DFT results

Crystal & Space group & measured & Functional & Remark & Result \\
\hline
CuBr & P63mc & CuBr (zincblende, F-43m): band gap = 3.1 eV (low-temperature data where available) & GFN1-xTB (tight binding) & - & computed direct band gap 2.211 eV \\
ScOCl & Pmmn & - & r2SCAN, of the electrons alone, at long wavelengths & - & refractive index anisotropy (Δn) 0.188; refractive index 1.853 \\
MgNiGa & Imma & - & PBEsol, Reuss's bound at 300 K & - & PBEsol Reuss bulk modulus K$_{R}$ at 300 K 102.4 GPa \\
La2Ni2I & P21/m & - & phonons alone in PBEsol, at 300 K & - & electron mean free path at 300 K 2.7 nm \\
NaMgCoF5 & Cm & - & GGA-PBE & - & volumetric mass density 2.92 g/cc; E$_{hull}$ (compound itself excluded from the hull) 77 meV/atom; E$_{coh}$ 4.26 eV/atom \\
Na$_{2}$HgO$_{2}$ & I4/mmm & - & GGA-PBEsol & doubtful & d$_{min}$(Hg–first shell) 1.972 angstrom; maximum first-shell Hg–neighbour separation r$_{max}$ 1.972 angstrom \\
ordered AlP$_{0.5}$As$_{0.5}$ & P3m1 & - & MACE-MPA-0 (machine-learned potential) & - & volume 22.1 A^3/atom \\
CsPaS$_{3}$ & P6$_{3}$/mmc & - & r2SCAN+rVV10 & - & computed VBM–CBM gap 1.44 eV \\